Simulation summary

Within HSE06 with r²SCAN's spin-orbit shift, a vertical MoSi2N4/BiTeI heterostructure of monolayers is found to have a calculated band gap Eg of MoSi2N4 of 2.40 eV.